With PET-MAD-S 1.6 (machine-learned potential), we obtain for Pb2ClF5 [I4mm, No. 107] (remark: doubtful: the cell and its end members may not have kept one structure) an energy of mixing from PbF3 and PbCl3 in the Fm-3m structure of 1.039 meV/atom.